{"formula": "orthorhombic SrDy2S4", "sg": "Pnma, No. 62", "xc": "r²SCAN", "nearest neighbours (Dy–S) [Å]": 2.68, "nearest neighbours (Sr–S) [Å]": 3.09}
{"formula": "cubic MnAgAuAl", "sg": "F-43m, No. 216", "xc": "r²SCAN", "nearest neighbours (Ag–Al) [Å]": 2.75, "nearest neighbours (Mn–Ag) [Å]": 2.75, "nearest neighbours (Mn–Au) [Å]": 2.75}
{"formula": "monoclinic Li3CeBi2S6", "sg": "C2/m, No. 12", "xc": "r²SCAN", "nearest neighbours (Li–S) [Å]": 2.61, "nearest neighbours (Bi–S) [Å]": 2.80, "nearest neighbours (Ce–S) [Å]": 2.85}
{"formula": "tetragonal Ba11Ir4O24", "sg": "I41/a, No. 88", "xc": "r²SCAN", "nearest neighbours (Ir–O) [Å]": 1.89, "nearest neighbours (Ba–O) [Å]": 2.54}